Calculated properties

Calculations on Os2SrP2 (I4/mmm) with r²SCAN yield a dω/dP of the highest-frequency phonon of 3.6 cm-1/GPa, a −∂ln ν/∂ln V for the topmost phonon mode of 0.76, a γ_min for phonon modes with ω ≥ 50 cm-1 of 0.4 and a modulus of volume elasticity of 86 GPa.
Calculations on SnCu5 (Cmmm) with r²SCAN yield a nearest-neighbour spacing d(Cu–Cu) of 2.50 Å and a shortest Cu–Sn distance of 2.67 Å.
With r2SCAN+rVV10, we obtain for P63/mmc MnAs(10-10) on Fm-3m MgO(100) (remark: this method failed a lab check: work of separation) an interface separation energy of 0.36 J/m².
With r2SCAN+SOC, we obtain for the (001) surface of Ag8In (I4/mmm) (4.1 Å film) (remark: doubtful: it includes the strain energy of another functional's geometry) a surface energy γ of 0.97 J/m².